Computed values

NTi$_{6}$ (space group #162), $\mathrm{Ni_{i}}$ by r2SCAN -> interstitial nickel binding energy -1.10 eV, effective volume of one added nickel atom 13.6 Å3, change in total magnetic moment of the cell on adding one Ni atom 0.00 μ_B